Computed values

Crystal, Symmetry, Method, Remark, Result
NiNbP2, P63/mmc, HSE06, -, volume of the unit cell 110.3 Å³; number of atoms in the cell 8
PdPt₄Te₈, #166, r2SCAN+rVV10, -, "unit-cell volume (hexagonal axes, Z = 3) 1016 Å³"
HfZrW₄, #216, MACE-MPA-0 (machine-learned potential), -, cell volume 447.9 Å³; number of formula units Z 4
Ho5In3, I4/mcm, PBEsol, -, unit cell volume (32 atoms) 872.0 Å³; volume per atom 27.25 Å³
strontium iron niobate (Sr₂FeNbO₆), #87, r2SCAN+U, -, unit cell volume (Z = 2) 250.6 Å³
rock-salt AgBr, Fm-3m, vdW-DF-cx, -, unit cell volume 185.9 Å³; number of formula units Z 4
Ta₃V₄, #139, PBEsol, -, unit-cell volume (14 atoms) 210.2 Å³; volume per atom 15.01 Å³
SnPbSe₂, #123, TPSS, -, unit-cell volume (Z = 1) 114.6 Å³
TaSnS4, C2/m, rev-vdW-DF2, -, volume of the unit cell 531.3 Å³; number of formula units Z 4
magnesium antimonide (Mg₃Sb₂), #224, PW91, -, unit cell volume (Z = 2) 301.3 Å³
NiTe₃, #10, r2SCAN+rVV10, -, unit cell volume (Z = 3) 295.4 Å³; volume per atom 24.62 Å³
GeSiO3, P2/c, SCAN+rVV10, doubtful: the cell isn't fully relaxed, unit cell volume 828.9 Å³; number of formula units Z 12